Simulation summary

With r²SCAN, we obtain for NO<sub>7</sub>W<sub>3</sub> (Amm2, no. 38) a unit cell volume (Z = 2) of 295.0 Å³ and a volume per atom of 13.41 Å³.
With AM05, we obtain for TiNiCo2 (P4/mmm) a unit cell volume (Z = 1) of 44.39 Å³.